Computed values

At the M06-SX level, MgHgZnTe3 (Pmm2, orthorhombic) shows a computed smallest direct gap of 1.606 eV.
At the r2SCAN+D3(BJ) level, SrLi2GeS2Se2 (C2, monoclinic) ((001) biaxial strain, ε∥ = +2%, ε⊥ = 0) shows a computed smallest direct gap of 2.045 eV.
At the r²SCAN level, Li3Ti3Ir3SnSi2 (Imm2) (+2.25% biaxial strain in the (100) plane, other dimensions held) shows a computed smallest direct gap of 1.234 eV.
At the SCAN level, Ca6HfS8 (Fm-3m, cubic) shows a computed smallest direct gap of 2.708 eV.
At the DSH level, CsTiO6Br (P312, trigonal) (using the CsTiO6I cell parameters) shows a computed smallest direct gap of 4.315 eV.
According to DD-RSH-CAM, Pb3Zn2Se5 (R3m) (-1% biaxial strain in the (0001) plane) has a computed smallest direct gap of 1.397 eV.
According to r2SCANh, Ga4P2AsSb (P3m1, trigonal) has a computed smallest direct gap of 0.366 eV.
At the HSE06@PBE level, Ga3AlAs4 (Cm, monoclinic) shows a computed smallest direct gap of 1.369 eV. As measured, Ga0.75Al0.25As (alloy, F-43m) has a band gap of 1.81 eV (film, 300 K, direct, reflectivity).